First-principles data

Crystal	Symmetry	System	Theory	Remark	Result
Ag2InGaS4	I-4	Si on Ga's site, in the growth that favours it most	r2SCAN with HSE06 band edges	-	formation energy in the +1 charge state with the Fermi level at the valence band maximum -0.67 eV; formation energy in the 0 charge state with the Fermi level at the valence band maximum 1.13 eV
Sc4MgRh2Pd	R-3m, #166	-	r²SCAN	-	width of the energy range where the principal components of Re ε differ in sign 0.00 eV; average imaginary part of the interband relative permittivity (800–2500 nm) 38
Sr6V9O2S22	P-1, #2	-	r²SCAN	-	bulk modulus B 51 GPa
V8N	P42/mnm, #136	calculated at 600 K	r²SCAN	-	Λ_median of heat-carrying phonons 25 nm; median phonon group velocity (heat-carrying modes) 3.0 km/s; median lifetime of heat-carrying phonons 9.4 ps
Al2SeS2	Cc, #9	-	vdW-DF-cx	doubtful: it includes the strain energy of another functional's geometry	E_form -1.09 eV per atom
HfFeNiAl	F-43m, #216	-	r²SCAN	-	average Bader charge of Hf 1.42 e; average Bader charge of Fe -1.24 e; average Bader charge of Ni -1.43 e; average Bader charge of Al 1.26 e
LiF(100)/Ge(100)	-	-	r2SCAN+rVV10	-	work of separation 0.329 J m⁻²; d_min (film–substrate) 2.67 angstrom; interfacial dipole -1.17 eV
Y3PdPt2InSn2	Amm2, #38	-	r²SCAN	-	L* 75; redness (a*) 4; CIELAB b* (+ yellow, − blue) 3; colour coordinate C* (CIELAB) 5